- Sc3B4 (Immm): r2SCAN meta-GGA log-log slope of magnetic moment versus volume 0.46, bulk modulus under hydrostatic loading 137 GPa
- CaGaGe5Mn6 (P-6m2, hexagonal): r2SCAN meta-GGA log-log slope of magnetic moment versus volume 1.34, bulk modulus under hydrostatic loading 61.2 GPa